Calculated properties

* Pb$_{7}$STe$_{6}$ (R$\bar{3}$m): GFN1-xTB (tight binding) unit cell volume (hexagonal axes) 1217 Å³, number of atoms in the cell 42
* Li$_{2}$BaSnTe$_{4}$ (I$\bar{4}$2m): HSE06+D3 unit cell volume 497.4 Å³, number of formula units Z 2, volume per atom 31.09 Å³